DFT results

We ran RPBE on the (10-14) surface of Sc2AsS (R-3m) and found that its adsorption energy of atomic nitrogen at the GGA-RPBE level is 0.84 eV.

When the (001) face of orthorhombic TiRu$_2$OsAl$_2$ (No. 51) is calculated with RPBE, the adsorption energy of atomic nitrogen at the GGA-RPBE level is -0.66 eV.

We ran RPBE on the (110) face of cubic Pr$_3$Ni$_6$Si$_2$ (No. 229) and found that its adsorption energy of atomic nitrogen at the GGA-RPBE level is -1.35 eV.

We ran RPBE on the (001) face of tetragonal Cr$_2$NbO$_3$ (No. 123) and found that its adsorption energy of atomic nitrogen at the GGA-RPBE level is -1.71 eV.